Simulation summary

compound  space group  case  functional  result
rhombohedral Au3AsS3  No. 161  at 300 K  r²SCAN  50% quantile of the κL-weighted phonon frequency distribution 27 cm^-1; 90% quantile of the κL-weighted phonon frequency distribution 114 cm^-1
orthorhombic MgSr3Ge2  No. 72  at 300 K  r²SCAN  50% quantile of the κL-weighted phonon frequency distribution 36 cm^-1; 90% quantile of the κL-weighted phonon frequency distribution 115 cm^-1
quadruple perovskite Fe4Cu3ErO12  -  at 300 K  r²SCAN+U  50% quantile of the κL-weighted phonon frequency distribution 165 cm^-1; 90% quantile of the κL-weighted phonon frequency distribution 529 cm^-1
hexagonal Zr3O  No. 182  at 300 K  r²SCAN  50% quantile of the κL-weighted phonon frequency distribution 88 cm^-1; 90% quantile of the κL-weighted phonon frequency distribution 152 cm^-1
trigonal Ga3Sr3SbSi2O14  No. 150  at 300 K  r²SCAN  50% quantile of the κL-weighted phonon frequency distribution 56 cm^-1; 90% quantile of the κL-weighted phonon frequency distribution 254 cm^-1
cubic MnY2Se4  No. 227  at 600 K  r²SCAN+rVV10  50% quantile of the κL-weighted phonon frequency distribution 30 cm^-1; 90% quantile of the κL-weighted phonon frequency distribution 94 cm^-1
CsSmSiS4  P212121  at 600 K  r²SCAN+rVV10  50% quantile of the κL-weighted phonon frequency distribution 35 cm^-1; 90% quantile of the κL-weighted phonon frequency distribution 150 cm^-1
chalcopyrite NaPN2  No. 122  at 600 K  r²SCAN  50% quantile of the κL-weighted phonon frequency distribution 100 cm^-1; 90% quantile of the κL-weighted phonon frequency distribution 439 cm^-1
tongbaite (Cr3C2)  -  at 300 K  r²SCAN  50% quantile of the κL-weighted phonon frequency distribution 128 cm^-1; 90% quantile of the κL-weighted phonon frequency distribution 249 cm^-1
cubic ordered Ga0.25Al0.75N  No. 215  at 300 K  r²SCAN  50% quantile of the κL-weighted phonon frequency distribution 130 cm^-1; 90% quantile of the κL-weighted phonon frequency distribution 328 cm^-1
tetragonal In3AgSb2Te2  No. 115  at 300 K  r²SCAN+rVV10  50% quantile of the κL-weighted phonon frequency distribution 29 cm^-1; 90% quantile of the κL-weighted phonon frequency distribution 68 cm^-1
trigonal RbFeS2O8  No. 147  at 300 K  r²SCAN+U  50% quantile of the κL-weighted phonon frequency distribution 51 cm^-1; 90% quantile of the κL-weighted phonon frequency distribution 274 cm^-1
monoclinic Sn2Cr3Se8  No. 12  at 300 K  r²SCAN  50% quantile of the κL-weighted phonon frequency distribution 35 cm^-1; 90% quantile of the κL-weighted phonon frequency distribution 86 cm^-1
tetragonal BeSiSb2  No. 122  at 300 K  r²SCAN+rVV10  50% quantile of the κL-weighted phonon frequency distribution 67 cm^-1; 90% quantile of the κL-weighted phonon frequency distribution 110 cm^-1
monoclinic BiP3O9  No. 14  at 600 K  r²SCAN  50% quantile of the κL-weighted phonon frequency distribution 45 cm^-1
MgBeS2  Cm  at 300 K  r²SCAN  50% quantile of the κL-weighted phonon frequency distribution 87 cm^-1; 90% quantile of the κL-weighted phonon frequency distribution 211 cm^-1
orthorhombic Ca3BCNCl2  No. 62  at 300 K  r²SCAN  50% quantile of the κL-weighted phonon frequency distribution 79 cm^-1; 90% quantile of the κL-weighted phonon frequency distribution 205 cm^-1
M'-YTaO4  P2/c  at 600 K  r²SCAN  50% quantile of the κL-weighted phonon frequency distribution 78 cm^-1; 90% quantile of the κL-weighted phonon frequency distribution 407 cm^-1
monoclinic CdK2P2O7  No. 15  at 300 K  r²SCAN  50% quantile of the κL-weighted phonon frequency distribution 58 cm^-1
CaNiP4O12  C2/c  at 300 K  r²SCAN+U  50% quantile of the κL-weighted phonon frequency distribution 51 cm^-1
triclinic FeCaP2O7  No. 2  at 300 K  r²SCAN+U  50% quantile of the κL-weighted phonon frequency distribution 106 cm^-1; 90% quantile of the κL-weighted phonon frequency distribution 344 cm^-1
rhombohedral AlLaO3  -  at 600 K  r²SCAN  50% quantile of the κL-weighted phonon frequency distribution 252 cm^-1; 90% quantile of the κL-weighted phonon frequency distribution 501 cm^-1
AgNi2VS4  P-42m  at 600 K  r²SCAN  50% quantile of the κL-weighted phonon frequency distribution 29 cm^-1; 90% quantile of the κL-weighted phonon frequency distribution 87 cm^-1
GaZrSbO6  P42nm  at 600 K  r²SCAN  50% quantile of the κL-weighted phonon frequency distribution 81 cm^-1; 90% quantile of the κL-weighted phonon frequency distribution 244 cm^-1
ε-Lu2S3  -  at 600 K  r²SCAN  50% quantile of the κL-weighted phonon frequency distribution 36 cm^-1; 90% quantile of the κL-weighted phonon frequency distribution 100 cm^-1
orthorhombic AlLi3SiO5  No. 33  at 600 K  r²SCAN  50% quantile of the κL-weighted phonon frequency distribution 92 cm^-1; 90% quantile of the κL-weighted phonon frequency distribution 228 cm^-1
trigonal Sr3SeS2  No. 164  at 300 K  r²SCAN+rVV10  50% quantile of the κL-weighted phonon frequency distribution 68 cm^-1; 90% quantile of the κL-weighted phonon frequency distribution 124 cm^-1
trigonal Zn2CaP2  No. 164  at 300 K  r²SCAN  50% quantile of the κL-weighted phonon frequency distribution 64 cm^-1; 90% quantile of the κL-weighted phonon frequency distribution 120 cm^-1
orthorhombic GeS2  Fdd2  at 600 K  r²SCAN+rVV10  50% quantile of the κL-weighted phonon frequency distribution 31 cm^-1; 90% quantile of the κL-weighted phonon frequency distribution 201 cm^-1
pyrite PtP2  -  at 300 K  r²SCAN  50% quantile of the κL-weighted phonon frequency distribution 93 cm^-1; 90% quantile of the κL-weighted phonon frequency distribution 153 cm^-1
rhombohedral BS  -  at 600 K  r²SCAN+rVV10  50% quantile of the κL-weighted phonon frequency distribution 167 cm^-1; 90% quantile of the κL-weighted phonon frequency distribution 291 cm^-1
tetragonal ZrHfON2  No. 107  at 600 K  r²SCAN  50% quantile of the κL-weighted phonon frequency distribution 57 cm^-1; 90% quantile of the κL-weighted phonon frequency distribution 404 cm^-1